Simulation summary

Formula, Symmetry, Theory, Remark, Result
Ca1 La1 Pd1 Rh1, No. 5, BEEF-vdW, -, cell volume V (8 atoms) 195.0 Å³
Cu2SnS3, Cm, GGA-PBEsol, doubtful: it relaxed to a cell whose proportions differ from the given one's by over 8%, cell volume V (12 atoms) 235.8 Å³
Ag1 Al9 Cu5, No. 5, EAM (force field), -, cell volume V 457.4 Å³; number of atoms in the cell 30; volume per atom 15.25 Å³
In2 Mg1 O6 Sn1, No. 146, GGA-PBEsol, -, "cell volume V (hexagonal axes, Z = 3) 358.7 Å³"
Si2C3, R3m, r2SCAN+rVV10, -, "cell volume V (hexagonal axes, Z = 6) 297.8 Å³"
InSe, Pnnm, DFT-LDA, -, cell volume V 199.5 Å³; number of atoms in the cell 8
Th2Au, I4/mcm, r²SCAN, -, cell volume V (Z = 4) 335.7 Å³
C2 Cr3 Nb6 Ni3, No. 44, GGA-PBE, -, cell volume V 754.9 Å³; number of atoms in the cell 56
Cu2 La1 O4 Y1, No. 164, LDA+U, -, cell volume V (Z = 1) 128.7 Å³
Ge2 Pt1 Sr1, No. 166, vdW-DF3-opt1, -, cell volume V (hexagonal axes) 255.8 Å³; number of formula units Z 3; volume per atom 21.32 Å³
N4 Ta1 W3, No. 38, GGA-PBEsol, -, cell volume V 163.1 Å³; number of atoms in the cell 16
Ti2NbRh2Cu2Al, Pmm2, GGA-PBEsol, -, cell volume V (8 atoms) 114.4 Å³
In1 Sc2 Se1, No. 160, mBEEF, -, "cell volume V (hexagonal axes, Z = 3) 272.4 Å³; volume per atom 22.70 Å³"
Ag2 Au3 S3, No. 5, r2SCAN+rVV10, -, cell volume V (Z = 2) 350.6 Å³; volume per atom 21.91 Å³
beta-Nb2N, No. 162, HSE, -, cell volume V 119.0 Å³; number of formula units Z 3; volume per atom 13.23 Å³
Ga1 In2 Sb3, No. 12, GGA-PBEsol, -, cell volume V 312.3 Å³; number of atoms in the cell 12